ordered Ge0.75Sn0.25Te (R-3m); DFT-r2SCAN; density ρ: 6.288 g/cm^3; mean NN distance: 3.018 angstrom; cell parameter a: 4.287 angstrom; c-axis length: 42.16 angstrom; mean bond length between the Ge site and its 6 nearest neighbours: 3.000 angstrom
spiroffite (Mn2Te3O8); r2SCAN+U; density ρ: 4.99 g/cm^3; signed distance to the hull of all other phases (positive above): -18 meV per atom
BeMgSn2As4 (I-4); DFT-r2SCAN; density ρ: 4.771 g/cm^3; mean NN distance: 2.414 angstrom; cell parameter a: 5.809 angstrom; c-axis length: 11.77 angstrom; mean bond length between the Mg site and its 4 nearest neighbours: 2.582 angstrom
Ag2HgSnSeS3 (P1); r2SCAN+rVV10; density ρ: 5.96 g/cm^3; signed distance to the hull of all other phases (positive above): 26 meV per atom; cohesive energy E_c: 3.10 eV atom⁻¹
melt-quenched amorphous (TiO2)0.548(SiO2)0.376(Ta2O5)0.075; r2SCAN+rVV10 (remark: a learned potential made the glass); density ρ: 3.73 g/cm^3
Pd2Se3 (Pmmn); r2SCAN+rVV10; density ρ: 6.31 g/cm^3; signed distance to the hull of all other phases (positive above): 35 meV per atom; cohesive energy E_c: 3.71 eV atom⁻¹
MnCo2As2 (I4/mmm); r2SCAN+rVV10; density ρ: 7.04 g/cm^3; cohesive energy E_c: 4.09 eV atom⁻¹; N(E_F): 0.49 per eV per atom
Cu15Fe3Sc16AlTiO38N (Cm); r2SCAN+U; density ρ: 4.55 g/cm^3; signed distance to the hull of all other phases (positive above): 57 meV per atom
Ga4Bi (Imma); DFT-r2SCAN (remark: elastically unstable); density ρ: 7.66 g/cm^3
CaFe2O2(PO4)2 (Fddd); r2SCAN+U; density ρ: 3.80 g/cm^3
AgInSeS (I212121); r2SCAN+rVV10; density ρ: 5.37 g/cm^3; signed distance to the hull of all other phases (positive above): 5 meV per atom; cohesive energy E_c: 3.42 eV atom⁻¹
ordered Sn0.75Ge0.25 (P-4m2); r2SCAN+rVV10; density ρ: 5.63 g/cm^3; signed distance to the hull of all other phases (positive above): 39 meV per atom; cohesive energy E_c: 3.58 eV atom⁻¹; N(E_F): 0.04 per eV per atom